crystal	symmetry	case	theory	result
Bi7Te	R-3m	-	r²SCAN+rVV10	enthalpy of formation 0.0 eV/atom
Cu2NiSnO4	P2/m	at 600 K	r²SCAN+U	phonon frequency below which 50% of the heat is carried 48 cm-1; phonon frequency below which 90% of the heat is carried 183 cm-1